Calculated properties

CdIn$_{4}$P$_{4}$S [R3m, rhombohedral] by r2SCAN+rVV10 -> specific heat at constant volume at 298 K 0.311 J g⁻¹ K⁻¹